Task: estimate the r2SCAN+rVV10 result for Hf6WSi in Pm-3.
Answer: unit cell volume (8 atoms) 157.0 Å³

Task: estimate the r2SCAN+rVV10 result for K₂Cu₂Te₅ in Cmcm.
Answer: unit cell volume 1042 Å³ and number of formula units Z 4

Q: What does r2SCANh give for K₂Ce(PO₄)₂ in I4₁/amd?
A: The unit cell volume (52 atoms) is 825.2 Å³.

Task: estimate the Stillinger-Weber (force field) result for CdZnTe₂ in P3m1.
Answer: unit cell volume 496.1 Å³ and number of formula units Z 4

Q: What does DFT (PBEsol) give for MgZn₃S₂Se₂ in Cm?
A: The unit cell volume is 345.7 Å³ and the number of formula units Z is 2.

Task: estimate the MACE-MPA-0 (machine-learned potential) result for Ga4Al2N5P in P3m1.
Answer: unit cell volume (Z = 1) 152.4 Å³ and volume per atom 12.70 Å³

Task: estimate the r2SCAN-L result for Ta₃RuN₄ in P3̄m1.
Answer: unit cell volume 85.59 Å³, number of formula units Z 1 and volume per atom 10.70 Å³

Task: estimate the optB88-vdW result for SnTiS2Se2 in P3m1.
Answer: unit cell volume 137.4 Å³ and number of atoms in the cell 6

Q: What does r2SCAN+rVV10 give for Li₄Cu₃Cr₆Se₁₂ in P1?
A: The unit cell volume (Z = 1) is 454.8 Å³ and the volume per atom is 18.19 Å³.

Q: What does hybrid DFT (HSE06) give for RuPt₂Zn in I4̄m2?
A: The unit cell volume (Z = 2) is 114.2 Å³.

Q: What does PET-OMat-S (machine-learned potential) give for Hf₂ZrNi₄Si₄ in Immm?
A: The unit cell volume (Z = 2) is 311.2 Å³ and the volume per atom is 14.15 Å³.

Task: estimate the DFT (r2SCAN) result for Mn₂Pd₃Sn in C2/m.
Answer: unit cell volume 380.6 Å³ and number of atoms in the cell 24

Task: estimate the DFT (PBEsol) result for K2PbHgCl6 in R3.
Answer: unit cell volume (hexagonal axes, 30 atoms) 899.9 Å³ and volume per atom 30.00 Å³

Task: estimate the r2SCAN+rVV10 result for AuBrF in Ibam.
Answer: unit cell volume 514.3 Å³ and number of formula units Z 8

Q: What does optB86b-vdW give for GeTe₃I₂ in P3̄m1?
A: The unit cell volume (Z = 1) is 209.6 Å³ and the volume per atom is 34.94 Å³.

Q: What does DFT (r2SCAN) give for SnHfSi₂O₈ in Cm?
A: The unit cell volume is 484.4 Å³, the number of atoms in the cell is 48 and the volume per atom is 10.09 Å³.

Q: What does PET-OMAD-S (machine-learned potential) give for La₃Pt₃Bi₄ in I4̄3d?
A: The unit cell volume is 1033 Å³ and the number of formula units Z is 4.

Q: What does DFT (r2SCAN) give for Cs₂Al₂As₂S in C2/m?
A: The unit cell volume (14 atoms) is 414.5 Å³ and the volume per atom is 29.61 Å³.

Q: What does DFT-LDA give for CrB-type PrNi?
A: The unit cell volume (Z = 4) is 164.9 Å³.

Q: What does SevenNet-l3i5 (machine-learned potential) give for CuRhS₂ in R3̄m?
A: The unit cell volume (hexagonal axes) is 220.5 Å³ and the number of atoms in the cell is 12.

Q: What does DFT (r2SCAN) give for alpha-WB in I41/amd?
A: The unit cell volume is 165.4 Å³ and the number of formula units Z is 8.

Q: What does MACE-MPA-0 (machine-learned potential) give for MgHg3S4 in I-42m?
A: The unit cell volume is 417.3 Å³, the number of formula units Z is 2 and the volume per atom is 26.08 Å³.

Task: estimate the DFT (r2SCAN) result for La4Pd4Zn3Sn in Pm.
Answer: unit cell volume (12 atoms) 266.5 Å³

Task: estimate the hybrid DFT (HSE06) result for RhPtO₂ in R3̄m.
Answer: unit cell volume (hexagonal axes) 140.7 Å³ and number of atoms in the cell 12

Task: estimate the MACE-MPA-0 (machine-learned potential) result for Ag4Ni in Fmmm.
Answer: unit cell volume 331.6 Å³ and number of atoms in the cell 20

Task: estimate the DFT (PBEsol) result for MgSn₃ in P4/mmm.
Answer: unit cell volume (Z = 1) 99.88 Å³

Task: estimate the DFT (PBEsol) result for GaAl₂PN₂ in Cm.
Answer: unit cell volume 160.6 Å³ and number of atoms in the cell 12

Task: estimate the rVV10 result for 2H-TaS2 in P63/mmc.
Answer: unit cell volume (Z = 2) 119.0 Å³

Task: estimate the DFT (PBEsol) result for K₈TiPbO₈ in P1.
Answer: unit cell volume (18 atoms) 354.5 Å³

Task: estimate the SevenNet-l3i5 (machine-learned potential) result for åkermanite (Ca₂MgSi₂O₇).
Answer: unit cell volume (Z = 2) 315.9 Å³ and volume per atom 13.16 Å³

Q: What does PET-MAD-S 1.6 (machine-learned potential) give for Ti₃Ta₃Al₂C₄ in P3̄m1?
A: The unit cell volume is 155.8 Å³, the number of atoms in the cell is 12 and the volume per atom is 12.98 Å³.

Q: What does DFT (r2SCAN) give for Mg₂SSe in C2/c?
A: The unit cell volume is 606.0 Å³ and the number of formula units Z is 8.